Simulation summary

BaSr2S3 (P-3m1), neutral Ba antisite on the Sr site, 24-atom cell, μi = μi(pure element) | PET-OMat-S (machine-learned potential) | formation enthalpy 0.24 eV
Ba3YIr2O9 (P6_3/mmc), neutral Ba-site vacancy, Ba-rich growth, Wyckoff site 2b at x = 0, y = 0, z = 0.25 | r2SCAN meta-GGA | formation enthalpy 6.75 eV
Hf4Au2Zn (I4/mmm), neutral Zn-site vacancy, under zinc-rich conditions | r2SCAN meta-GGA | formation enthalpy 1.88 eV
Y2Pd2Cu15 (R-3m), neutral Cu vacancy, site 18f at 0.3 0 0, Cu-rich | r2SCAN meta-GGA | formation enthalpy 0.94 eV